DFT results

1. aluminium arsenite (R-3), holes: HSE06 with spin–orbit coupling Seebeck coefficient at 300 K (doping 1e+18 per cm³) 493 μV/K, Seebeck coefficient at 300 K (doping 1e+19 per cm³) 298 μV/K, Seebeck coefficient at 300 K (doping 1e+20 per cm³) 126 μV/K, Seebeck coefficient at 300 K (doping 1e+21 per cm³) 36 μV/K
2. CoBeSi (Cmcm), non-spin-polarized: r2SCAN density 5.51 g/cm³, cohesive energy 4.65 eV/atom, states at Fermi level 0.235 per eV per atom
3. amorphous La2Hf2O7, interstitial H, mean over sites: HSE06 (remark: this method failed its lab check; a learned potential made the glass) transition level above valence band (+1/-1) 3.61 eV, transition level below conduction band (+1/-1) 1.72 eV
4. CdAsP (I212121): r²SCAN shifted to the HSE06 gap calculated onset above band gap 0.87 eV, onset of direct absorption at 10 per μm 2.40 eV, direct absorption at 589 nm 2.7 per μm, efficiency of an ideal solar cell 0.5 μm thick by direct absorption 12.7 %
5. vacancy-ordered double perovskite rubidium hexabromopalladate(IV), (331) face, terminated by 2 Br (out of RbBr3) over RbBr (out of RbBr3) and Pd, from the bulk band edges: r²SCAN+rVV10 surface ionization energy 6.7 eV
6. purple plague (AuAl2) (Fm-3m), As substituting for Al, 1 in 16: r2SCAN density of states within about 0.4 eV of the Fermi level 0.267 states/eV per atom
7. InSn2I5 (Cmcm), (110) face: r2SCAN surface ionization energy 5.7 eV
8. Mn7Ru (Im-3m): rMS-RPBEl (remark: doubtful: the cell isn't fully relaxed) formation energy 0.1 eV per atom
9. NbFeB (Pnma): r²SCAN with spin–orbit coupling orbital moments (spins along b, Fe) 0.051 μB, orbital moments (spins along c, Fe) 0.045 μB
10. Y5NiPb3 (P63/mcm): r2SCAN density of states within about 0.4 eV of the Fermi level 0.653 states/eV per atom
11. InTaF3 (P1): r2SCAN volume 17 Å³ per atom
12. KBa2AcS4 (P2/m): r²SCAN+rVV10 mean Bader basin volume (K) 20.3 Å³, mean Bader basin volume (Ba) 27.6 Å³, mean Bader basin volume (Ac) 25.9 Å³, mean Bader basin volume (S) 37.0 Å³
13. V4OF11 (P1): r²SCAN+U electrons per atom (filled shells, V 3d) 2.9, band centre from the valence band top (filled shells, V 3d) -2.98 eV, electrons per atom (filled shells, O 2p) 4.6, band centre from the valence band top (filled shells, O 2p) -4.03 eV, electrons per atom (filled shells, F 2p) 5.6, band centre from the valence band top (filled shells, F 2p) -5.17 eV
14. Sr2FeNbO6 (P21/c): r²SCAN+U field gradient Vzz (Sr) -2.80 ×10²¹ V/m², field gradient's asymmetry (Sr) 0.21, quadrupole coupling size (Sr) 20.7 MHz, highest NQR line (Sr) 3.43 MHz, field gradient Vzz (Fe) 0.30 ×10²¹ V/m², field gradient's asymmetry (Fe) 0.43
15. AcUN3 (Pm-3m): r2SCAN field gradient Vzz (Ac) 0.00 ×10²¹ V/m², field gradient Vzz (U) 0.00 ×10²¹ V/m², field gradient Vzz (N) -2.13 ×10²¹ V/m², field gradient's asymmetry (N) 0.00, quadrupole coupling size (N) 1.05 MHz, highest NQR line (N) 0.789 MHz
16. Zr5Si3(10-10) on top of NaBr(100): r²SCAN+rVV10 shortest distance across 2.90 Å, interface dipole 1.93 eV
17. trigallium heptachloride (Pna21): r²SCAN+rVV10 elastic constant (C11) 19.1 GPa, elastic constant (C12) 6.3 GPa, elastic constant (C13) 8.2 GPa, elastic constant (C22) 21.4 GPa, elastic constant (C23) 11.9 GPa, elastic constant (C33) 14.1 GPa
18. BaCuAg (P-6m2): r2SCAN elastic constant (C11) 69.5 GPa, elastic constant (C12) 35.4 GPa, elastic constant (C13) 27.8 GPa, elastic constant (C33) 49.3 GPa, elastic constant (C44) 20.7 GPa
19. MnCo3Si4 (R3): r2SCAN (remark: metallic, and in good metals electrons carry most of the heat) bulk over shear modulus 1.63, longitudinal sound speed 7.93 km/s, transverse sound speed 4.60 km/s, mean sound speed 5.11 km/s, Debye temperature 688 K, minimum lattice thermal conductivity 2.0 W/(m K)
20. Zr3Rh2PtAl3 (P-62m): r2SCAN permittivity at 633 nm (ε1) 1.3, permittivity at 633 nm (ε2) 30
21. ScAgSn (P-62m): r2SCAN (remark: metallic, and in good metals electrons carry most of the heat) bulk over shear modulus 2.07, longitudinal sound speed 4.50 km/s, transverse sound speed 2.44 km/s, mean sound speed 2.72 km/s, Debye temperature 292 K, minimum lattice thermal conductivity 0.68 W/(m K)
22. Sn2Si4C3Ge3 (P1), neutral carbon monovacancy (V_C) (next to 3 Si and 1 Sn), 24-atom supercell, elemental reference states: HSE06 (remark: doubtful: it includes the strain energy of another functional's geometry) formation energy 0.2 eV
23. SrPtSi (P213), neutral Si vacancy, Si-rich: r2SCAN unrelaxed formation energy 3.40 eV, change of net moment 0.0 μB
24. 57R-carborundum, (10-11) face, terminated by SiC over SiC, SiC and Si2C2, from the bulk band edges: HSE06 surface electron affinity 3.5 eV [expt.: SiC (6H, P63mc): surface electron affinity = 3.7 eV (300 K)]
25. Rb3DyCl6 (P21/c): HSE06 (remark: 4f levels left out) calculated least direct gap 6.86 eV
26. CrTi2F9 (C2): r²SCAN+U mean spins with what they induce (Cr) 3 μB, mean spins with what they induce (Ti) 1 μB
27. C10H11Br2CuNO5S (P-1): r²SCAN+rVV10 hole mass (at 16° from a) 6.0 m_e, hole mass (at 17° from the normal to the ac plane) 12 m_e, hole mass (at 10° from the normal to the ab plane) 16 m_e
28. K2Sc2TeS6 (C2/m): r²SCAN+rVV10 shifted to the HSE06 gap refractive index at 589 nm (perpendicular to the ab plane) 2.52, refractive index at 589 nm (along a) 3.03, refractive index at 589 nm (along b) 3.04
29. Ca2NiZn (P21/m): r2SCAN wavelength (dip in reflectance) 470 nm, reflectance (dip in reflectance) 55 %
30. RbHg5Br11 (C2/m): r²SCAN+rVV10 electron mass within layers 0.32 m_e, electron density of states mass 0.41 m_e, effective density of conduction states at 300 K 6.5e+18 per cm³, distance to the next conduction band 0.92 eV, hole mass 4.1 m_e, hole mass within layers 6.8 m_e
31. GeSeTe (Pmm2), two-dimensional crystal, thickness of 5 layers: rVV10 cleavage energy 0.5 J/m²
32. CaRhGa5 (P4/mmm): r2SCAN mean Bader basin volume (Ca) 12.5 Å³, mean Bader basin volume (Rh) 20.1 Å³, mean Bader basin volume (Ga) 18.9 Å³